| formula | symmetry | method | result |
|---|---|---|---|
| CuPO4 | I-4 | DFT (r2SCAN) | nearest neighbours (P–O) 1.54 Å; nearest neighbours (Cu–O) 1.83 Å |
| C30H24CuN6O10S2 | P-1 | r2SCAN+rVV10 | nearest neighbours (C–S) 1.75 Å; nearest neighbours (Cu–O) 1.96 Å |
| In4NiBa | Cmcm | DFT (r2SCAN) | nearest neighbours (Ni–In) 2.55 Å; nearest neighbours (In–In) 2.91 Å; nearest neighbours (Ba–In) 3.47 Å |
| double perovskite MgCa2TeO6 | - | DFT (r2SCAN) | nearest neighbours (Te–O) 1.92 Å; nearest neighbours (Mg–O) 2.07 Å; nearest neighbours (Ca–O) 2.34 Å |
| SrAgGa | P63/mmc | DFT (r2SCAN) | nearest neighbours (Ag–Ga) 2.67 Å; nearest neighbours (Sr–Ag) 3.39 Å |
| KCo(HCO2)3 | C2/c | r2SCAN+U | nearest neighbours (H–C) 1.10 Å; nearest neighbours (C–O) 1.25 Å; nearest neighbours (Co–O) 2.10 Å; nearest neighbours (K–O) 2.74 Å |
| K2HgI3Br | Ama2 | r2SCAN+rVV10 | nearest neighbours (Hg–Br) 2.76 Å; nearest neighbours (Hg–I) 2.79 Å; nearest neighbours (K–Br) 3.20 Å |
| V2S | P4/nmm | r2SCAN+rVV10 | nearest neighbours (V–S) 2.37 Å |
| Cr5Os | P4/mmm | DFT (r2SCAN) | nearest neighbours (Cr–Cr) 2.52 Å; nearest neighbours (Cr–Os) 2.62 Å |
| Ni(NH3)4(NO2)2 | C2/m | r2SCAN+U+rVV10 | nearest neighbours (N–H) 1.02 Å; nearest neighbours (O–N) 1.24 Å; nearest neighbours (Ni–N) 2.10 Å |
| ZnTa3N | Cmcm | DFT (r2SCAN) | nearest neighbours (Ta–N) 2.14 Å; nearest neighbours (Ta–Zn) 2.63 Å |
| AuAgLa3 | Cmcm | DFT (r2SCAN) | nearest neighbours (La–Ag) 3.22 Å; nearest neighbours (La–Au) 3.24 Å |
| GaCu2Ti2 | P4/mbm | DFT (r2SCAN) | nearest neighbours (Cu–Cu) 2.40 Å; nearest neighbours (Ti–Cu) 2.50 Å; nearest neighbours (Cu–Ga) 2.65 Å |
| Rh2NiMg6 | P42/mnm | DFT (r2SCAN) | nearest neighbours (Mg–Ni) 2.57 Å; nearest neighbours (Mg–Rh) 2.72 Å |
| Rh2Ac2I | P-6m2 | r2SCAN+rVV10 | nearest neighbours (Rh–Rh) 2.53 Å; nearest neighbours (Ac–Rh) 3.18 Å; nearest neighbours (Ac–I) 3.67 Å |
| Zn3Au | P63/mmc | DFT (r2SCAN) | nearest neighbours (Au–Zn) 2.52 Å |
| C20H30Cl2O2P2Pt | P-1 | r2SCAN+rVV10 | nearest neighbours (H–O) 0.98 Å; nearest neighbours (H–C) 1.08 Å; nearest neighbours (C–C) 1.39 Å; nearest neighbours (P–O) 1.61 Å; nearest neighbours (H–Cl) 2.08 Å; nearest neighbours (Pt–Cl) 2.32 Å |
| Mg6RhCu5 | Cmmm | DFT (r2SCAN) | nearest neighbours (Mg–Cu) 2.67 Å; nearest neighbours (Mg–Rh) 2.67 Å |
| Sn2Ga2Ag7Mg | Cmmm | DFT (r2SCAN) | nearest neighbours (Ag–Ga) 2.79 Å; nearest neighbours (Ag–Ag) 2.81 Å; nearest neighbours (Ag–Sn) 2.85 Å; nearest neighbours (Mg–Ag) 2.92 Å |
| Zn2PdMg3Y3 | P-62m | DFT (r2SCAN) | nearest neighbours (Mg–Pd) 2.74 Å; nearest neighbours (Mg–Zn) 2.92 Å; nearest neighbours (Y–Pd) 3.07 Å |
| cupric thiocyanate | P-1 | r2SCAN+rVV10 | nearest neighbours (C–N) 1.17 Å; nearest neighbours (C–S) 1.63 Å; nearest neighbours (Cu–N) 1.87 Å |
| NbW2Mo | Immm | DFT (r2SCAN) | nearest neighbours (W–Mo) 2.75 Å; nearest neighbours (Nb–Mo) 2.76 Å |
| Na4La3CeSe8 | R-3m | r2SCAN+rVV10 | nearest neighbours (Ce–Se) 2.99 Å; nearest neighbours (La–Se) 3.01 Å; nearest neighbours (Na–Se) 3.06 Å |
| C2H10Cl4CuN2 | P21/c | r2SCAN+rVV10 | nearest neighbours (N–H) 1.03 Å; nearest neighbours (H–C) 1.09 Å; nearest neighbours (H–Cl) 2.17 Å; nearest neighbours (Cu–Cl) 2.30 Å |